Simulation summary

hexagonal GaInCa (P63mc) by r2SCAN -> EFG tensor eigenvalue V_zz for Ca 0.13 ×10²¹ V/m², calcium electric field gradient (EFG) asymmetry parameter 0.00, magnitude of e²qQ/h at the Ca site 0.131 MHz, highest Ca NQR frequency 0.028 MHz, EFG tensor eigenvalue V_zz for In 6.09 ×10²¹ V/m², indium electric field gradient (EFG) asymmetry parameter 0.00
monoclinic Ag2RuMg8 (C2/m) by r2SCAN -> EFG tensor eigenvalue V_zz for Ru -2.19 ×10²¹ V/m², ruthenium electric field gradient (EFG) asymmetry parameter 0.57, magnitude of e²qQ/h at the Ru site 24.3 MHz, highest Ru NQR frequency 6.91 MHz, EFG tensor eigenvalue V_zz for Ag -3.33 ×10²¹ V/m², silver electric field gradient (EFG) asymmetry parameter 0.82
triclinic Zn4Au5Ag2 (P-1) by r2SCAN -> EFG tensor eigenvalue V_zz for Ag 3.64 ×10²¹ V/m², silver electric field gradient (EFG) asymmetry parameter 0.64
orthorhombic NiKBr3 (Pnma) by r2SCAN+U+rVV10 -> EFG tensor eigenvalue V_zz for K -1.19 ×10²¹ V/m², potassium electric field gradient (EFG) asymmetry parameter 0.55, magnitude of e²qQ/h at the K site 1.74 MHz, highest K NQR frequency 0.913 MHz, EFG tensor eigenvalue V_zz for Ni -3.01 ×10²¹ V/m², nickel electric field gradient (EFG) asymmetry parameter 0.00
orthorhombic Cu4HfY2Ge4 (Immm) by r2SCAN -> EFG tensor eigenvalue V_zz for Y 2.27 ×10²¹ V/m², yttrium electric field gradient (EFG) asymmetry parameter 0.33, EFG tensor eigenvalue V_zz for Hf -8.31 ×10²¹ V/m², hafnium electric field gradient (EFG) asymmetry parameter 0.74, magnitude of e²qQ/h at the Hf site 677 MHz, highest Hf NQR frequency 137 MHz
rhombohedral Fe3VHf2 (R-3m) by r2SCAN -> EFG tensor eigenvalue V_zz for Hf 0.14 ×10²¹ V/m², hafnium electric field gradient (EFG) asymmetry parameter 0.00, magnitude of e²qQ/h at the Hf site 11.5 MHz, highest Hf NQR frequency 2.47 MHz, EFG tensor eigenvalue V_zz for V -2.67 ×10²¹ V/m², vanadium electric field gradient (EFG) asymmetry parameter 0.00
monoclinic Co2CuBr6 (C2/c) by r2SCAN+U+rVV10 -> EFG tensor eigenvalue V_zz for Cu -12.8 ×10²¹ V/m², copper electric field gradient (EFG) asymmetry parameter 0.05, magnitude of e²qQ/h at the Cu site 68.2 MHz, highest Cu NQR frequency 34.1 MHz, EFG tensor eigenvalue V_zz for Co 2.03 ×10²¹ V/m², cobalt electric field gradient (EFG) asymmetry parameter 0.22
rhombohedral VNa3K3I8 (R-3m) by r2SCAN+U+rVV10 -> EFG tensor eigenvalue V_zz for K -0.98 ×10²¹ V/m², potassium electric field gradient (EFG) asymmetry parameter 0.47, magnitude of e²qQ/h at the K site 1.43 MHz, highest K NQR frequency 0.740 MHz, EFG tensor eigenvalue V_zz for Na 0.21 ×10²¹ V/m², sodium electric field gradient (EFG) asymmetry parameter 0.46
monoclinic SnGa3Pd (P21/m) by r2SCAN -> EFG tensor eigenvalue V_zz for Pd -2.80 ×10²¹ V/m², palladium electric field gradient (EFG) asymmetry parameter 0.32, magnitude of e²qQ/h at the Pd site 44.8 MHz, highest Pd NQR frequency 13.2 MHz, EFG tensor eigenvalue V_zz for Sn 7.42 ×10²¹ V/m², tin electric field gradient (EFG) asymmetry parameter 0.37
monoclinic GePO3F (P21/c) by r2SCAN+rVV10 -> EFG tensor eigenvalue V_zz for Ge -17.0 ×10²¹ V/m², germanium electric field gradient (EFG) asymmetry parameter 0.18, magnitude of e²qQ/h at the Ge site 80.4 MHz, highest Ge NQR frequency 13.4 MHz, EFG tensor eigenvalue V_zz for P 5.61 ×10²¹ V/m², phosphorus electric field gradient (EFG) asymmetry parameter 0.08
orthorhombic ZrInCuSe2S (Cmcm) by r2SCAN -> EFG tensor eigenvalue V_zz for Se 7.54 ×10²¹ V/m², selenium electric field gradient (EFG) asymmetry parameter 0.37, EFG tensor eigenvalue V_zz for S -2.51 ×10²¹ V/m², sulfur electric field gradient (EFG) asymmetry parameter 0.90, magnitude of e²qQ/h at the S site 4.22 MHz, highest S NQR frequency 2.38 MHz
MgNi2In (P63/mmc) by r2SCAN -> EFG tensor eigenvalue V_zz for Mg 2.77 ×10²¹ V/m², magnesium electric field gradient (EFG) asymmetry parameter 0.00, magnitude of e²qQ/h at the Mg site 13.3 MHz, highest Mg NQR frequency 3.99 MHz, EFG tensor eigenvalue V_zz for Ni 0.17 ×10²¹ V/m², nickel electric field gradient (EFG) asymmetry parameter 0.00
tetragonal CoFeP (P4/nmm) by r2SCAN -> EFG tensor eigenvalue V_zz for P -3.13 ×10²¹ V/m², phosphorus electric field gradient (EFG) asymmetry parameter 0.00
tetragonal Bi4Ni4Ti3 (I-42m) by r2SCAN -> EFG tensor eigenvalue V_zz for Ni -3.45 ×10²¹ V/m², nickel electric field gradient (EFG) asymmetry parameter 0.10, magnitude of e²qQ/h at the Ni site 13.5 MHz, highest Ni NQR frequency 6.76 MHz
tetragonal Ru5Ta2MgB2 (P4/mbm) by r2SCAN -> EFG tensor eigenvalue V_zz for Mg -0.36 ×10²¹ V/m², magnesium electric field gradient (EFG) asymmetry parameter 0.00, magnitude of e²qQ/h at the Mg site 1.71 MHz, highest Mg NQR frequency 0.513 MHz, EFG tensor eigenvalue V_zz for Ta 3.63 ×10²¹ V/m², tantalum electric field gradient (EFG) asymmetry parameter 0.90
orthorhombic ZnCa3O4 (Cmmm) by r2SCAN -> EFG tensor eigenvalue V_zz for Zn 1.43 ×10²¹ V/m², zinc electric field gradient (EFG) asymmetry parameter 0.96, magnitude of e²qQ/h at the Zn site 4.22 MHz, highest Zn NQR frequency 1.12 MHz
monoclinic Co2Fe (C2/m) by r2SCAN -> EFG tensor eigenvalue V_zz for Fe 0.61 ×10²¹ V/m², iron electric field gradient (EFG) asymmetry parameter 0.34
monoclinic TcK2Br2F4 (C2/m) by r2SCAN -> EFG tensor eigenvalue V_zz for K -1.51 ×10²¹ V/m², potassium electric field gradient (EFG) asymmetry parameter 0.18, magnitude of e²qQ/h at the K site 2.20 MHz, highest K NQR frequency 1.10 MHz, EFG tensor eigenvalue V_zz for Tc 12.7 ×10²¹ V/m², technetium electric field gradient (EFG) asymmetry parameter 0.22
monoclinic NiMg2Ge2 (C2/m) by r2SCAN -> EFG tensor eigenvalue V_zz for Ni 2.33 ×10²¹ V/m², nickel electric field gradient (EFG) asymmetry parameter 0.42, magnitude of e²qQ/h at the Ni site 9.14 MHz, highest Ni NQR frequency 4.70 MHz
tetragonal IrTa2Ti2 (I4/mmm) by r2SCAN -> EFG tensor eigenvalue V_zz for Ti 0.07 ×10²¹ V/m², titanium electric field gradient (EFG) asymmetry parameter 0.00, magnitude of e²qQ/h at the Ti site 0.410 MHz, highest Ti NQR frequency 0.088 MHz, EFG tensor eigenvalue V_zz for Ta 15.4 ×10²¹ V/m², tantalum electric field gradient (EFG) asymmetry parameter 0.00
orthorhombic CH4N3Rb (Pnma) by r2SCAN+rVV10 -> EFG tensor eigenvalue V_zz for Rb -1.87 ×10²¹ V/m², rubidium electric field gradient (EFG) asymmetry parameter 0.51, magnitude of e²qQ/h at the Rb site 6.05 MHz, highest Rb NQR frequency 3.15 MHz, EFG tensor eigenvalue V_zz for C 2.95 ×10²¹ V/m², carbon electric field gradient (EFG) asymmetry parameter 0.54
SrAuZn2Si (I4mm) by r2SCAN -> EFG tensor eigenvalue V_zz for Sr 4.66 ×10²¹ V/m², strontium electric field gradient (EFG) asymmetry parameter 0.00, magnitude of e²qQ/h at the Sr site 34.4 MHz, highest Sr NQR frequency 5.73 MHz, EFG tensor eigenvalue V_zz for Zn 2.48 ×10²¹ V/m², zinc electric field gradient (EFG) asymmetry parameter 0.01
Lu2Mo4O15 (P21/c) by r2SCAN -> EFG tensor eigenvalue V_zz for Lu 8.72 ×10²¹ V/m², lutetium electric field gradient (EFG) asymmetry parameter 0.55, magnitude of e²qQ/h at the Lu site 736 MHz, highest Lu NQR frequency 153 MHz
tetragonal NbZr2ScO (P4/mmm) by r2SCAN -> EFG tensor eigenvalue V_zz for Sc -1.80 ×10²¹ V/m², scandium electric field gradient (EFG) asymmetry parameter 0.00, magnitude of e²qQ/h at the Sc site 9.59 MHz, highest Sc NQR frequency 2.06 MHz, EFG tensor eigenvalue V_zz for Zr -2.45 ×10²¹ V/m², zirconium electric field gradient (EFG) asymmetry parameter 0.15